weberite-type Na₂Te₂O₇ by DFT-r2SCAN → isochoric heat capacity (50 K) 33 J/(mol K), isochoric heat capacity (100 K) 92 J/(mol K), isochoric heat capacity (200 K) 168 J/(mol K), isochoric heat capacity (298 K) 209 J/(mol K), isochoric heat capacity (600 K) 253 J/(mol K), isochoric heat capacity (1000 K) 266 J/(mol K)
d-type CuKF₃ by DFT-r2SCAN → isochoric heat capacity (50 K) 28.0 J/(mol K), isochoric heat capacity (100 K) 66.0 J/(mol K), isochoric heat capacity (200 K) 99.0 J/(mol K), isochoric heat capacity (298 K) 111.0 J/(mol K), isochoric heat capacity (600 K) 121.0 J/(mol K), isochoric heat capacity (1000 K) 123.5 J/(mol K)
BaLaAlO4 in P212121 by DFT-r2SCAN → isochoric heat capacity (50 K) 30.8 J/(mol K), isochoric heat capacity (100 K) 71.4 J/(mol K), isochoric heat capacity (200 K) 115.5 J/(mol K), isochoric heat capacity (298 K) 138.6 J/(mol K), isochoric heat capacity (600 K) 163.1 J/(mol K), isochoric heat capacity (1000 K) 170.1 J/(mol K)
copper chromium hafnium sulfide (Cu₂Cr₃HfS₈) in Pmna by DFT-r2SCAN → isochoric heat capacity (50 K) 60 J/(mol K), isochoric heat capacity (100 K) 161 J/(mol K), isochoric heat capacity (200 K) 273 J/(mol K), isochoric heat capacity (298 K) 311 J/(mol K), isochoric heat capacity (600 K) 339 J/(mol K), isochoric heat capacity (1000 K) 346 J/(mol K)